Computed values

Crystal	Symmetry	Functional	Result
In$_{2}$Tl$_{4}$TeSe$_{4}$(100) surface	Cmc2$_{1}$, orthorhombic	r²SCAN+rVV10	specific surface energy 0.3 J/m2
BaMn2AsN2	P-1	DFT-r2SCAN	average Bader volume per Ba atom 27.9 Å3; average Bader volume per Mn atom 11.2 Å3; average Bader volume per As atom 31.4 Å3; average Bader volume per N atom 17.9 Å3
Li$_{8}$As$_{2}$Se	Immm, orthorhombic	r²SCAN shifted to the HSE06 gap	calculated offset of the absorption onset above the band gap 0.71 eV; photon energy hν at the 10 per micron onset of direct absorption 3.48 eV; direct contribution to the absorption coefficient at 589 nm 0.053 per μm; ideal PCE at 0.5 μm absorber thickness (direct transitions only) 8.9 %
Ta$_{2}$FeF$_{12}$	P$\bar{1}$, triclinic	r²SCAN+U+rVV10	enthalpy of formation -3.3 eV/atom